Calculations on MgTiB4 (space group No. 191) with r2SCAN yield an orbital-resolved DOS at EF for Ti 3d (eV⁻¹ per Ti atom) of 0.41 and an orbital-resolved DOS at EF for B 2p (eV⁻¹ per B atom) of 0.073.
Calculations on CaPd2PtB (space group P4mm) with r2SCAN yield an orbital-resolved DOS at EF for Ca 3d (eV⁻¹ per Ca atom) of 0.13, an orbital-resolved DOS at EF for Pd 4d (eV⁻¹ per Pd atom) of 0.15, an orbital-resolved DOS at EF for Pt 5d (eV⁻¹ per Pt atom) of 0.20 and an orbital-resolved DOS at EF for B 2p (eV⁻¹ per B atom) of 0.32.
With r2SCAN, we obtain for SrAu6Ge (space group R-3m) an orbital-resolved DOS at EF for Sr 4d (eV⁻¹ per Sr atom) of 0.28, an orbital-resolved DOS at EF for Au 5d (eV⁻¹ per Au atom) of 0.083, an orbital-resolved DOS at EF for Ge 4s (eV⁻¹ per Ge atom) of 0.091 and an orbital-resolved DOS at EF for Ge 4p (eV⁻¹ per Ge atom) of 0.62.
Calculations on SrAu10Bi (space group No. 47) with r2SCAN yield an orbital-resolved DOS at EF for Sr 4d (eV⁻¹ per Sr atom) of 0.28, an orbital-resolved DOS at EF for Au 5d (eV⁻¹ per Au atom) of 0.081, an orbital-resolved DOS at EF for Bi 6s (eV⁻¹ per Bi atom) of 0.009 and an orbital-resolved DOS at EF for Bi 6p (eV⁻¹ per Bi atom) of 1.25.
Calculations on HfZrRh4Zn2 (space group No. 123) with r2SCAN yield an orbital-resolved DOS at EF for Hf 5d (eV⁻¹ per Hf atom) of 0.23, an orbital-resolved DOS at EF for Zr 4d (eV⁻¹ per Zr atom) of 0.27, an orbital-resolved DOS at EF for Rh 4d (eV⁻¹ per Rh atom) of 0.11 and an orbital-resolved DOS at EF for Zn 3d (eV⁻¹ per Zn atom) of 0.003.
Calculations on Zr2Ru5ZnB2 (space group No. 127) with r2SCAN yield an orbital-resolved DOS at EF for Zr 4d (eV⁻¹ per Zr atom) of 0.48, an orbital-resolved DOS at EF for Ru 4d (eV⁻¹ per Ru atom) of 1.02, an orbital-resolved DOS at EF for Zn 3d (eV⁻¹ per Zn atom) of 0.069 and an orbital-resolved DOS at EF for B 2p (eV⁻¹ per B atom) of 0.12.
With r2SCAN, we obtain for Ti3Pt5 (space group No. 72) an orbital-resolved DOS at EF for Ti 3d (eV⁻¹ per Ti atom) of 0.91 and an orbital-resolved DOS at EF for Pt 5d (eV⁻¹ per Pt atom) of 0.20.
Calculations on HfNiCuSi2 (space group No. 119) with r2SCAN yield an orbital-resolved DOS at EF for Hf 5d (eV⁻¹ per Hf atom) of 0.52, an orbital-resolved DOS at EF for Ni 3d (eV⁻¹ per Ni atom) of 0.27, an orbital-resolved DOS at EF for Cu 3d (eV⁻¹ per Cu atom) of 0.066 and an orbital-resolved DOS at EF for Si 3p (eV⁻¹ per Si atom) of 0.12.
With r2SCAN, we obtain for Ti6SnBi (space group No. 200) an orbital-resolved DOS at EF for Ti 3d (eV⁻¹ per Ti atom) of 1.13, an orbital-resolved DOS at EF for Sn 5s (eV⁻¹ per Sn atom) of 0.013, an orbital-resolved DOS at EF for Sn 5p (eV⁻¹ per Sn atom) of 0.17, an orbital-resolved DOS at EF for Bi 6s (eV⁻¹ per Bi atom) of 0.019 and an orbital-resolved DOS at EF for Bi 6p (eV⁻¹ per Bi atom) of 0.13.
With r2SCAN, we obtain for La2Zn3Sn6 (space group No. 63) an orbital-resolved DOS at EF for La 5d (eV⁻¹ per La atom) of 0.31, an orbital-resolved DOS at EF for La 4f (eV⁻¹ per La atom) of 0.11, an orbital-resolved DOS at EF for Zn 3d (eV⁻¹ per Zn atom) of 0.007, an orbital-resolved DOS at EF for Sn 5s (eV⁻¹ per Sn atom) of 0.027 and an orbital-resolved DOS at EF for Sn 5p (eV⁻¹ per Sn atom) of 0.22.
With r2SCAN, we obtain for LaCo2Ge (space group No. 194) an orbital-resolved DOS at EF for La 5d (eV⁻¹ per La atom) of 0.82, an orbital-resolved DOS at EF for La 4f (eV⁻¹ per La atom) of 0.093, an orbital-resolved DOS at EF for Co 3d (eV⁻¹ per Co atom) of 1.06, an orbital-resolved DOS at EF for Ge 4s (eV⁻¹ per Ge atom) of 0.013 and an orbital-resolved DOS at EF for Ge 4p (eV⁻¹ per Ge atom) of 0.18.
With r2SCAN, we obtain for CoNi7Si8 (space group No. 2) an orbital-resolved DOS at EF for Co 3d (eV⁻¹ per Co atom) of 0.43, an orbital-resolved DOS at EF for Ni 3d (eV⁻¹ per Ni atom) of 0.23 and an orbital-resolved DOS at EF for Si 3p (eV⁻¹ per Si atom) of 0.15.
With r2SCAN, we obtain for CaHfTiPt2 (space group No. 119) an orbital-resolved DOS at EF for Ca 3d (eV⁻¹ per Ca atom) of 0.36, an orbital-resolved DOS at EF for Hf 5d (eV⁻¹ per Hf atom) of 0.40, an orbital-resolved DOS at EF for Ti 3d (eV⁻¹ per Ti atom) of 0.76 and an orbital-resolved DOS at EF for Pt 5d (eV⁻¹ per Pt atom) of 0.092.
With r2SCAN, we obtain for IrPt3Sb8 (space group No. 148) an orbital-resolved DOS at EF for Ir 5d (eV⁻¹ per Ir atom) of 0.22, an orbital-resolved DOS at EF for Pt 5d (eV⁻¹ per Pt atom) of 0.053, an orbital-resolved DOS at EF for Sb 5s (eV⁻¹ per Sb atom) of 0.016 and an orbital-resolved DOS at EF for Sb 5p (eV⁻¹ per Sb atom) of 0.34.
With r2SCAN, we obtain for La4ScMg3 (space group No. 123) an orbital-resolved DOS at EF for La 5d (eV⁻¹ per La atom) of 1.36, an orbital-resolved DOS at EF for La 4f (eV⁻¹ per La atom) of 0.12 and an orbital-resolved DOS at EF for Sc 3d (eV⁻¹ per Sc atom) of 1.33.
Calculations on Hf3Mo3AsP2 (space group No. 189) with r2SCAN yield an orbital-resolved DOS at EF for Hf 5d (eV⁻¹ per Hf atom) of 0.23, an orbital-resolved DOS at EF for Mo 4d (eV⁻¹ per Mo atom) of 0.73, an orbital-resolved DOS at EF for As 4s (eV⁻¹ per As atom) of 0.017, an orbital-resolved DOS at EF for As 4p (eV⁻¹ per As atom) of 0.050 and an orbital-resolved DOS at EF for P 3p (eV⁻¹ per P atom) of 0.096.
With r2SCAN, we obtain for La4FeSi (space group No. 2) an orbital-resolved DOS at EF for La 5d (eV⁻¹ per La atom) of 0.93, an orbital-resolved DOS at EF for La 4f (eV⁻¹ per La atom) of 0.097, an orbital-resolved DOS at EF for Fe 3d (eV⁻¹ per Fe atom) of 0.57 and an orbital-resolved DOS at EF for Si 3p (eV⁻¹ per Si atom) of 0.25.
With r2SCAN, we obtain for NbAuAl (space group No. 187) an orbital-resolved DOS at EF for Nb 4d (eV⁻¹ per Nb atom) of 1.49, an orbital-resolved DOS at EF for Au 5d (eV⁻¹ per Au atom) of 0.16 and an orbital-resolved DOS at EF for Al 3p (eV⁻¹ per Al atom) of 0.16.
Calculations on Ti3Mn2Ag (space group No. 123) with r2SCAN yield an orbital-resolved DOS at EF for Ti 3d (eV⁻¹ per Ti atom) of 0.53, an orbital-resolved DOS at EF for Mn 3d (eV⁻¹ per Mn atom) of 0.44 and an orbital-resolved DOS at EF for Ag 4d (eV⁻¹ per Ag atom) of 0.081.
With r2SCAN, we obtain for Sc6GeTe2 (space group No. 62) an orbital-resolved DOS at EF for Sc 3d (eV⁻¹ per Sc atom) of 0.85, an orbital-resolved DOS at EF for Ge 4s (eV⁻¹ per Ge atom) of 0.004, an orbital-resolved DOS at EF for Ge 4p (eV⁻¹ per Ge atom) of 0.060, an orbital-resolved DOS at EF for Te 5s (eV⁻¹ per Te atom) of 0.004 and an orbital-resolved DOS at EF for Te 5p (eV⁻¹ per Te atom) of 0.037.
Calculations on Ce3Pd4Si4 (space group Immm) with r2SCAN yield an orbital-resolved DOS at EF for Ce 5d (eV⁻¹ per Ce atom) of 0.80, an orbital-resolved DOS at EF for Ce 4f (eV⁻¹ per Ce atom) of 1.26, an orbital-resolved DOS at EF for Pd 4d (eV⁻¹ per Pd atom) of 0.27 and an orbital-resolved DOS at EF for Si 3p (eV⁻¹ per Si atom) of 0.50.
Calculations on CaCo2GeP (space group I4mm) with r2SCAN yield an orbital-resolved DOS at EF for Ca 3d (eV⁻¹ per Ca atom) of 0.26, an orbital-resolved DOS at EF for Co 3d (eV⁻¹ per Co atom) of 0.66, an orbital-resolved DOS at EF for Ge 4s (eV⁻¹ per Ge atom) of 0.028, an orbital-resolved DOS at EF for Ge 4p (eV⁻¹ per Ge atom) of 0.24 and an orbital-resolved DOS at EF for P 3p (eV⁻¹ per P atom) of 0.22.
With r2SCAN, we obtain for Hf3NbZn4 (space group P4/mmm) an orbital-resolved DOS at EF for Hf 5d (eV⁻¹ per Hf atom) of 0.39, an orbital-resolved DOS at EF for Nb 4d (eV⁻¹ per Nb atom) of 0.42 and an orbital-resolved DOS at EF for Zn 3d (eV⁻¹ per Zn atom) of 0.007.
With r2SCAN+rVV10, we obtain for AgIrBr6 (space group No. 12) an orbital-resolved DOS at EF for Ag 4d (eV⁻¹ per Ag atom) of 0.18, an orbital-resolved DOS at EF for Ir 5d (eV⁻¹ per Ir atom) of 1.47 and an orbital-resolved DOS at EF for Br 4p (eV⁻¹ per Br atom) of 0.39.